Compound, Symmetry, Functional, Remark, Total magnetic moment [μB per formula unit]
BaP8, P-1, r²SCAN+rVV10, -, 0.00
NaCl-type ThC, -, r²SCAN, -, 0.00
FeOBr, Pmmn, r²SCAN, -, 0.00
BaAcSiO3N, P2_1/c, r²SCAN, -, 0.00
CsSrPd4, F-43m, r²SCAN, -, 0.00
Ir3Ge7-type Mo3Sb7, -, optB88-vdW, -, 0.00
NiGeO3, R32, LMBJ, another spin order may be lower, 2.0
Na2Cu(SeO4)2, P-1, r²SCAN, -, 1.00